1. Sc3Rh4Ga (space group R-3m): DFT-r2SCAN unit cell volume (hexagonal axes, Z = 3) 375.8 Å³, volume per atom 15.66 Å³
2. ordered Hf0.5Zr0.5O2 (space group P2_1): DFT-PBE unit cell volume (12 atoms) 142.0 Å³, volume per atom 11.84 Å³
3. SrMg2Sb2O8 (space group R-3): DFT-r2SCAN unit cell volume (hexagonal axes) 518.6 Å³, number of formula units Z 3
4. LiMg4Sb3 (space group R-3m): DFT-r2SCAN unit cell volume (hexagonal axes) 644.6 Å³, number of formula units Z 3
5. ordered Ge0.5Sn0.5C (space group R3m): DFT-PBE cell volume (hexagonal axes) 178.1 Å³, number of atoms in the cell 12
6. AuVO3 (space group Pnna): r2SCAN+U conventional cell volume (20 atoms) 406.6 Å³
7. LaTlS2 (space group R3m): PET-OMAD-S (machine-learned potential) conventional cell volume (hexagonal axes) 334.3 Å³, number of atoms in the cell 12
8. AuAg4Sn (space group Pm): N12 unit cell volume (6 atoms) 109.1 Å³